Calculated properties

Crystal  Symmetry  Functional  Result  expt.
Ba2ThTcO6  Fm-3m  r2SCAN  energy above hull 55 meV/atom; cohesive energy 6.34 eV/atom; density 7.35 g/cm³; formation energy with spin-orbit coupling -3.006 eV/atom  -
RaMnS2  No. 63  r2SCAN+rVV10  energy above hull 0.0 meV/atom; cohesive energy 4.58 eV/atom; density 5.47 g/cm³; formation energy with spin-orbit coupling -1.761 eV/atom  -
Ca2ZnAs2  No. 72  r2SCAN  energy above hull 37 meV/atom; cohesive energy 3.40 eV/atom; density 4.14 g/cm³  -
PbEuZr2O6  No. 44  r2SCAN  energy above hull 52 meV/atom; cohesive energy 6.47 eV/atom; density 7.58 g/cm³; formation energy with spin-orbit coupling -3.095 eV/atom  -
cadmium selenide  No. 176  r2SCAN+rVV10  energy above hull 130 meV/atom; cohesive energy 2.61 eV/atom; density 4.57 g/cm³  CdSe (P63mc): cohesive energy 484 kJ/mol (heats of formation), density 5.66 g/cm³
Mg4P6N12Te  I-43m  r2SCAN  energy above hull 0.0 meV/atom; cohesive energy 4.74 eV/atom; density 3.23 g/cm³; formation energy with spin-orbit coupling -0.960 eV/atom  -
EuB8O11(OH)4  No. 4  r2SCAN  energy above hull 0.0 meV/atom; cohesive energy 6.06 eV/atom; density 2.73 g/cm³  -
GdCuOSe  P4/nmm  r2SCAN  energy above hull 0.0 meV/atom; cohesive energy 5.47 eV/atom; density 7.85 g/cm³  -
Lu2Si2O7  P43212  r2SCAN  energy above hull 9 meV/atom; cohesive energy 6.92 eV/atom; density 6.70 g/cm³  Lu2Si2O7 (thortveitite type, monoclinic, C2/m): density 6.23 g/cm³
CsCrPuCl6  C2  r2SCAN+U+rVV10  energy above hull 74 meV/atom; density 3.48 g/cm³; formation energy with spin-orbit coupling -1.994 eV/atom  -
La2HgS4  No. 12  r2SCAN+rVV10  energy above hull 40 meV/atom; cohesive energy 4.91 eV/atom; density 5.08 g/cm³; formation energy with spin-orbit coupling -1.847 eV/atom  -
SrHfS3  C2/m  r2SCAN  energy above hull 60 meV/atom; cohesive energy 5.44 eV/atom; density 4.93 g/cm³; formation energy with spin-orbit coupling -2.035 eV/atom  -
YAgO2  No. 166  r2SCAN  energy above hull 0.0 meV/atom; cohesive energy 5.65 eV/atom; density 5.76 g/cm³  -
Ba2MnGaS5  Cmc21  r2SCAN+rVV10  energy above hull 78 meV/atom; cohesive energy 4.50 eV/atom; density 4.24 g/cm³  -
Hf3Ni4Bi2Sb2  No. 121  r2SCAN  energy above hull 11 meV/atom; cohesive energy 4.81 eV/atom; density 10.59 g/cm³; formation energy with spin-orbit coupling -0.479 eV/atom  -
Ba2SrF8  No. 12  r2SCAN  energy above hull 33 meV/atom; cohesive energy 4.59 eV/atom; density 4.96 g/cm³  -